DFT-r2SCAN predicts that YbAlB4 in Cmmm has a R at λ = 450 nm of 38 %, a R at λ = 550 nm of 45 %, a R at λ = 633 nm of 49 % and a R at λ = 650 nm of 50 %.